Calculated properties

* rhombohedral KLiTlAs (#160): PBEsol+D3(BJ) unit cell volume (hexagonal axes) 312.4 Å³, number of formula units Z 3
* 2H-aluminum monophosphide: PBE unit cell volume (Z = 2) 83.44 Å³, volume per atom 20.86 Å³
* orthorhombic PNO (#24): r2SCAN+D4 unit cell volume (Z = 4) 146.0 Å³
* tetragonal BaMnSb2 (#139): r2SCAN unit cell volume (16 atoms) 496.0 Å³
* trigonal Co2NiCu3 (#164): EAM (force field) unit cell volume (Z = 1) 68.63 Å³
* cubic Cu3Ti2Ta2O12 (#201): r2SCAN+U unit cell volume 411.9 Å³, number of atoms in the cell 38
* tetragonal NiCu4 (#87): mBEEF unit cell volume (10 atoms) 111.8 Å³, volume per atom 11.18 Å³
* cubic K2TaAlO6 (#225): r2SCAN+SOC unit cell volume 476.1 Å³, number of atoms in the cell 40, volume per atom 11.90 Å³
* rhombohedral Sc2AsPO6 (#160): HSE06 unit cell volume (hexagonal axes) 433.8 Å³, number of formula units Z 3
* Cd2SnO4 (Pbam): PET-OMAD-S (machine-learned potential) unit cell volume 177.6 Å³, number of atoms in the cell 14
* triclinic MgNiGe3As4 (#2): r2SCAN+rVV10 unit cell volume 1511 Å³, number of formula units Z 8
* monoclinic TaNbV2GeSi (#6): PET-OMat-S (machine-learned potential) unit cell volume 181.9 Å³, number of formula units Z 2, volume per atom 15.16 Å³